{"compound": "V₁₂NiGe₃", "space_group": "Pmmm", "method": "r²SCAN", "net magnetic moment [μB per atom]": 0.00}